Computed values

According to r²SCAN, a hydrogen–nitrogen defect pair (H_{i}–N_{i}) in monoclinic hafnium oxide (remark: the host may rearrange around H_i–N_i(-4); H_i–N_i(-4) may not be converged; H_i–N_i can rearrange into a lower defect; N_i(-3) can rearrange into a lower defect; the host may rearrange around N_i(-3); N_i can rearrange into a lower defect) has a binding energy (positive if they attract) (H_i(-1) + N_i(-3) → H_i–N_i(-4)) of -0.31 eV.